DFT results

CaPtSn3 in No. 107 by r2SCAN -> bare Drude plasma energy 3.98 eV, smallest principal Drude plasma energy ħω_p 3.79 eV, lowest volume plasmon energy Ep 12.90 eV, solar absorptance at zero transmittance 39 %, fraction of daylight transmitted by a 10-nm-thick film 18 %, bandwidth of hyperbolic dispersion 0.00 eV